According to HSE06, Mg3Be3Se4Te2 (space group P3m1) has a volume of the conventional unit cell (Z = 1) of 281.8 Å³ and a volume per atom of 23.49 Å³. According to LDA, C3 Hf2 Ta1 (space group P-3m1, No. 164) has a volume of the conventional unit cell (6 atoms) of 69.35 Å³. According to r2SCAN, Ir6 La1 Sn4 (space group P-6m2, No. 187) has a volume of the conventional unit cell (Z = 1) of 205.3 Å³ and a volume per atom of 18.66 Å³. At the rSCAN level, VAl2 (space group P6/mmm) shows a volume of the conventional unit cell (Z = 1) of 43.37 Å³ and a volume per atom of 14.46 Å³. According to PET-OMat-S (machine-learned potential), MnTe (space group R-3m) has a volume of the conventional unit cell (hexagonal axes) of 143.4 Å³ and a number of formula units Z of 3. At the r2SCAN level, As2 Co2 La1 (space group I4/mmm, No. 139) shows a volume of the conventional unit cell of 172.6 Å³, a number of formula units Z of 2 and a volume per atom of 17.26 Å³. At the PET-OMat-S (machine-learned potential) level, Rh2 Ta1 (space group Cmmm, No. 65) shows a volume of the conventional unit cell (Z = 4) of 182.5 Å³. At the r2SCAN level, Mg8Au2Ge (space group Immm) shows a volume of the conventional unit cell of 428.3 Å³, a number of atoms in the cell of 22 and a volume per atom of 19.47 Å³.